DFT results

Compound; Space group; System; Theory; Remark; ΔE vs. the FM-initialized calculation [meV per Co atom]
K2Pd2CoS4; Fmmm; without spin polarization; DFT-r2SCAN; doubtful: it includes the strain energy of another functional's geometry; 585.9
Sc3Co2Ga; P4/mmm; spins alternating (110) planes; DFT-r2SCAN; doubtful: it includes the strain energy of another functional's geometry; 144.6